Simulation summary

Q: What does DFT (PBEsol) give for Tl<sub>3</sub>Ag<sub>2</sub>Te<sub>6</sub> (I4/mmm, no. 139) (wavelength: 633, thickness: 10)?
A: The b* is 3, the CIE 1976 a,b chroma is 9, the α<sub>sol</sub> (flat surface) is 43 %, the visible light transmission (VLT) at 10 nm film thickness is 54 %, the width of the hyperbolic energy window is 0.97 eV and the reflectivity difference ΔR between polarisations at λ = 633 nm is 18 points.

Q: What does DFT (PBEsol) give for ThNTe (P4/nmm) (wavelength: 633, thickness: 10)?
A: The b* is -2, the CIE 1976 a,b chroma is 28, the α<sub>sol</sub> (flat surface) is 46 %, the visible light transmission (VLT) at 10 nm film thickness is 73 %, the width of the hyperbolic energy window is 1.72 eV and the reflectivity difference ΔR between polarisations at λ = 633 nm is 31 points.